Simulation summary

Formula	Space group	Theory	Remark	Result
monoclinic Sn<sub>2</sub>Mn<sub>2</sub>S<sub>3</sub>Te	Pm, #6	GGA-PBEsol	-	conventional cell volume 192.3 Å³; number of formula units Z 1
tetragonal InTe	I4/mcm, #140	GGA-PBEsol	-	cell volume 489.5 Å³; number of atoms in the cell 16
rhombohedral In<sub>2</sub>Zr<sub>6</sub>P<sub>3</sub>S<sub>6</sub>	R32, #155	r²SCAN	-	unit cell volume (hexagonal axes, 51 atoms) 1149 Å³
monoclinic AgCu<sub>2</sub>Br<sub>6</sub>	C2/c, #15	r2SCAN+U+rVV10	-	conventional cell volume 947.2 Å³; number of formula units Z 4
CsAg2P	I41/amd	r²SCAN	-	volume of the unit cell (Z = 4) 587.0 Å³
Pb4Hg2Se5Te	P-3m1	BEEF-vdW	-	cell volume (12 atoms) 358.4 Å³; volume per atom 29.86 Å³
Bi2Ir2O7	Fd-3m	GGA-PBEsol	-	conventional cell volume (Z = 8) 1094 Å³
orthorhombic Ti<sub>2</sub>Ta<sub>2</sub>Zn	Fmmm, #69	r²SCAN	-	unit cell volume 339.2 Å³; number of atoms in the cell 20
cubic Rh<sub>2</sub>CuSi	Fm-3m, #225	HSE	-	unit cell volume (Z = 4) 198.0 Å³
trigonal SnSbCl	P3m1, #156	rVV10	-	conventional cell volume (Z = 1) 94.57 Å³
trigonal InBSb<sub>2</sub>	P3m1, #156	PET-OMat-S (machine-learned potential)	-	unit-cell volume 200.8 Å³; number of atoms in the cell 8
CrHfAs2	P-3m1	r²SCAN	-	conventional cell volume 73.94 Å³; number of atoms in the cell 4; volume per atom 18.49 Å³
monoclinic TiNb<sub>2</sub>C<sub>2</sub>	C2/c, #15	r²SCAN	-	unit-cell volume (Z = 4) 257.6 Å³; volume per atom 12.88 Å³
hexagonal ZnS	P6<sub>2</sub>22, #180	Stillinger-Weber (force field)	doubtful: it relaxed to a cell whose proportions differ from the given one's by over 8%	volume of the conventional unit cell 111.0 Å³; number of formula units Z 3
rhombohedral Ba<sub>2</sub>AuO<sub>2</sub>I	R-3m, #166	GGA-PBEsol	-	cell volume (hexagonal axes, Z = 3) 500.1 Å³
antiperovskite Ca3AuN	-	SOGGA	-	conventional cell volume 108.3 Å³; number of atoms in the cell 5; volume per atom 21.66 Å³